Q: What does BEEF-vdW give for Ba$_{3}$LaO$_{4}$ (C2/m)?
A: The DOS within ~0.2 eV of E$_{F}$ is 0.244 states/eV per atom.

Task: estimate the r2SCAN meta-GGA result for YbRuB$_{4}$ (Pbam).
Answer: fractional change in magnetic moment per fractional change in volume 2.05 and K 221 GPa

Task: estimate the r2SCAN+U+rVV10 result for NaAgMoBr6 (P-31c).
Answer: effective density of states at the valence band edge at 300 K 1.7e+20 cm^-3, E(VB) − E(VB−1) in the spin channel of the valence-band maximum 0.00 eV and depth of the opposite-spin valence-band top below the VBM 0.13 eV

Task: estimate the r2SCAN meta-GGA result for a (0 0 1) slab of YBiO$_{4}$ (P2/c) (outermost layer O, subsurface O and YBi).
Answer: surface energy γ 1.46 J/m²

Task: estimate the r2SCAN+U result for NbMo$_{2}$O$_{6}$ (P4$_{2}$nm).
Answer: E$_{form}$ -2.40 eV atom⁻¹

Q: What does r2SCAN+U give for MnPt3O6 (Cmmm)?
A: The m*$_{DOS}$ (electrons) is 4.4 m₀, the effective conduction band density of states (300 K) is 2.3e+20 cm^-3, the energy offset of the next same-spin conduction band is 0.04 eV, the hole eff. mass is 0.83 m₀, the density of states effective mass of holes is 5.1 m₀ and the effective density of states at the valence band edge at 300 K is 2.9e+20 cm^-3.

Q: What does r2SCAN meta-GGA give for Zr$_{5}$AlSb$_{3}$ (P6$_{3}$/mcm)?
A: The F$_{vib}$(50 K) is 31 meV per atom, the F$_{vib}$(100 K) is 27 meV per atom, the F$_{vib}$(200 K) is 9 meV per atom, the F$_{vib}$(298 K) is -21 meV per atom, the F$_{vib}$(600 K) is -154 meV per atom and the F$_{vib}$(1000 K) is -389 meV per atom.

Q: What does r2SCAN meta-GGA give for Fe$_{3}$TiSi$_{2}$ (P$\bar{3}$m1)?
A: The K$_{0}$ is 257 GPa.

Q: What does SCAN+rVV10 give for a (1 1 0) slab of Tl$_{4}$InBr$_{5}$ (I4/m) (22.0 Å thick film)?
A: The conduction band minimum below the vacuum level is 2.99 eV.

Task: estimate the DFT-LDA result for a (10$\bar{1}$3) slab of BaAuGa (P6$_{3}$/mmc).
Answer: surface energy γ 0.55 J/m²

Task: estimate the r2SCAN meta-GGA result for Sc$_{3}$Ir$_{2}$Si$_{4}$ (C2/m).
Answer: unscreened Drude plasma energy 2.90 eV, lowest of the three principal unscreened plasma energies 2.02 eV, first (lowest) plasmon energy 18.35 eV, solar absorptivity of the opaque material 48 %, luminous transmittance of a 10 nm thick film 26 % and width of the energy range where the principal components of Re ε differ in sign 0.00 eV

Q: What does HSE06 hybrid DFT give for the point defect In$_{Pt}$ in PtIn$_{6}$Ge$_{2}$O$_{9}$ (Fm$\bar{3}$m)?
A: The E(−/0) - E$_{VBM}$ is 1.95 eV and the E$_{CBM}$ - E(−/0) is 0.60 eV.

Q: What does r2SCAN+rVV10 give for amorphous Si52Mg48 oxide (remark: a learned potential made the glass)?
A: The density ρ is 2.769 g/cm^3, the elastic modulus is 97.342 GPa, the cation coordination number (mean) is 4.420, the average bond length is 1.838 Å and the energy of formation from the elements is -2.987 eV atom⁻¹.

Q: What does r2SCAN + SOC give for CB electrons in H-phase Ti$_{2}$CS (remark: The undoped crystal's own electrons and holes change the coefficient by 10 μV/K or more up to 10²¹ per cm³ at 300 K, up to 10²¹ at 600 K and up to 10²¹ at 900 K, and the second set's often at heavier doping and lower temperature too. Those values hang on the overlap, and on giving electrons and holes the same relaxation time. r2SCAN can close a real gap)?
A: The peak relaxation-time-normalized power factor at 600 K is 24 ×10¹⁰ W/(m K² s) and the peak relaxation-time-normalized power factor at 900 K is 27 ×10¹⁰ W/(m K² s).

Q: What does r2SCAN meta-GGA give for Ca$_{2}$AuZn$_{4}$Ga$_{3}$ (P$\bar{4}$m2)?
A: The Drude plasma energy ħΩ_p is 5.74 eV, the root mean square (RMS) electron velocity on the Fermi surface is 7.90 ×10⁵ m/s, the ρ$_{0}$ × λ is 12.1 ×10⁻¹⁶ Ω m², the min. plasma freq. is 5.12 eV, the highest plasma frequency ω$_{p}$ in any direction is 6.03 eV and the best-axis ρλ is 10.7 ×10⁻¹⁶ Ω m².

Q: What does r2SCAN+rVV10 give for amorphous Al42Y33Hf25 oxide (remark: a learned potential made the glass; this method failed its lab check; its conductivities tend to be low)?
A: The AF thermal conductivity at 100 K is 0.407 W m-1 K-1, the AF thermal conductivity at 150 K is 0.585 W m-1 K-1, the AF thermal conductivity at 200 K is 0.718 W m-1 K-1, the AF thermal conductivity at 250 K is 0.815 W m-1 K-1, the AF thermal conductivity at 400 K is 0.975 W m-1 K-1 and the AF thermal conductivity at 500 K is 1.03 W m-1 K-1.

Q: What does HSE12 give for LaFe2Ge2 (I4/mmm)?
A: The lowest optical phonon frequency at Γ (imaginary shown as negative) is 102.8 cm-1.

Task: estimate the r2SCAN+rVV10 result for YAlSe3 (Pm).
Answer: average QTAIM charge of Y 1.96 e, average QTAIM charge of Al 2.22 e and average QTAIM charge of Se -1.39 e

Q: What does r2SCAN+rVV10 shifted to the HSE06 gap give for K$_{2}$NaYCl$_{6}$ (P2$_{1}$/c)?
A: The RI (long-wavelength limit) is 1.64, the optical permittivity ε$_{opt}$ is 2.70, the RI at 589 nm is 1.66, the birefringence Δn at long wavelengths is 0.003, the Δn at 589 nm is 0.004 and the Abbe's number is 45.

Task: estimate the r2SCAN + SOC result for CB electrons in lanthanum diphosphide (LaP$_{2}$) (Cc) (remark: The undoped crystal's own electrons and holes change the coefficient by 10 μV/K or more up to 10¹⁸ per cm³ at 900 K, and the second set's often at heavier doping and lower temperature too. Those values hang on the gap, and on giving electrons and holes the same relaxation time. r2SCAN usually makes a gap too narrow. HSE06 gives these bands a gap of 1.02 eV).
Answer: thermoelectric power at 900 K and a carrier density of 1e+18 cm⁻³ -416 uV/K, thermoelectric power at 900 K and a carrier density of 1e+19 cm⁻³ -397 uV/K, thermoelectric power at 900 K and a carrier density of 1e+20 cm⁻³ -220 uV/K and thermoelectric power at 900 K and a carrier density of 1e+21 cm⁻³ -82 uV/K

Q: What does r2SCAN meta-GGA give for Mo$_{2}$Au (I4/mmm) (constrained to the Ta$_{2}$Au lattice)?
A: The DOS within ~0.2 eV of E$_{F}$ is 0.893 states/eV per atom and the mean Fermi velocity ⟨v$_{F}$⟩ is 4.370 10⁵ m/s.

Q: What does r2SCAN+rVV10 with HSE06 band edges give for the point defect C$_{P}$ in In$_{4}$As$_{3}$P (Pmm2) (under the most favorable growth conditions for the defect)?
A: The formation energy E$_{f}$ of the defect with charge 0 for a Fermi level at the top of the valence band is 2.85 eV and the formation energy E$_{f}$ of the defect with charge -1 for a Fermi level at the top of the valence band is 2.87 eV.

Q: What does r2SCAN meta-GGA give for Ti$_{2}$Rh$_{2}$Zn (Immm)?
A: The EFG V$_{zz}$ (Zn) is 9.29 ×10²¹ V/m², the η$_{Q}$(Zn) is 0.77, the magnitude of e²qQ/h at the Zn site is 27.4 MHz and the highest nuclear quadrupole resonance frequency of zinc is 7.53 MHz.

Q: What does r2SCAN meta-GGA give for LiSrScF$_{6}$ (P$\bar{3}$1c)?
A: The EFG V$_{zz}$ (F) is 2.08 ×10²¹ V/m² and the η$_{Q}$(F) is 0.77.

Task: estimate the r2SCAN meta-GGA result for SrGaAsO (P6$_{3}$mc).
Answer: mean longitudinal optical phonon energy 38 meV

Task: estimate the DFT (PBEsol) result for CuNb$_{2}$S$_{6}$ (P$\bar{1}$).
Answer: DOS within ~0.4 eV of E$_{F}$ 0.322 states/eV per atom, isotropic shear modulus μ (Hill approximation) 22.54 GPa, E$_{VRH}$ 58.49 GPa, largest normal-mode wavenumber at the simulation cell's Brillouin-zone center 411.7 cm-1, Poisson's ratio ν$_{H}$ in the Hill approximation 0.297 and polycrystalline longitudinal sound velocity 4.480 km/s

Task: estimate the HSE06 hybrid DFT result for Sc$_{2}$RuIn (P4/mmm) (at a pressure of 3 GPa).
Answer: lowest optical phonon frequency at Γ (imaginary shown as negative) 119.0 cm-1

Q: What does PBEsol+DMFT at 600 K with a fixed double counting give for ZrW$_{7}$ (Im$\bar{3}$m)?
A: The magnetic-ion character at the poorer band edge in DMFT, set to 0 if gapless or if a wide band determines the gap is 0.00 %.

Q: What does r2SCAN+rVV10 give for glassy Hf$_{0.79}$Y$_{0.21}$O$_{x}$N$_{y}$ (N/(N+O) = 0.46) (remark: a learned potential made the glass)?
A: The density ρ is 8.982 g/cm^3, the elastic modulus is 150.045 GPa, the cation coordination number (mean) is 5.925, the average bond length is 2.179 Å and the energy of formation from the elements is -2.803 eV atom⁻¹.

Q: What does r2SCAN meta-GGA give for LiSnSb (P3m1) (remark: doubtful: it includes the strain energy of another functional's geometry)?
A: The E$_{form}$ is -0.23 eV atom⁻¹.

Task: estimate the PBEsol+DMFT result for TaNb$_{6}$WC$_{4}$ (P3m1) (-0.5% biaxial strain parallel to (0001)).
Answer: largest paramagnetic-state d-shell local moment at long times 0.056 μB, largest unscreened (instantaneous) d-shell local moment 1.685 μB and quasiparticle mass enhancement 1/Z 1.059

Task: estimate the LAK result for WCo$_{2}$ (Cmcm).
Answer: DOS within ~0.2 eV of E$_{F}$ 0.995 states/eV per atom